DFT results

At the GGA-PBEsol level, SrAg2SiS3Se [P1] (remark: without LO-TO splitting) shows a top zone-centre optical mode of 506 1/cm.